DFT (LDA) gives LaMn2AlGaB (space group P4mm) a magnetization M of 0.31 Bohr magnetons per atom. r2SCAN+rVV10 gives tetragonal double perovskite Sr2GaSbO6 a magnetization M of 0.00 Bohr magnetons per atom. DFT-HSE06 predicts that Mg2Zn3O5 (space group Pna2_1) has a magnetization M of 0.00 Bohr magnetons per atom. DFT-r2SCAN gives KBaHfNbO6 (space group F-43m) a magnetization M of 0.00 Bohr magnetons per atom.